tetragonal Co1 Zr2 (I4/mcm) by vdW-DF-cx → cell volume V 212.8 Å³, number of atoms in the cell 12
hexagonal Ho1 O6 Ta3 (P6₃22) by r2SCAN meta-GGA → volume of the unit cell 251.8 Å³, number of formula units Z 2
monoclinic Ir1 La1 O4 (P2₁/c) by r2SCAN meta-GGA → cell volume 318.5 Å³, number of atoms in the cell 24
orthorhombic Al1 Se3 Y1 (Imma) by DFT (PBEsol) → conventional cell volume 458.8 Å³, number of formula units Z 4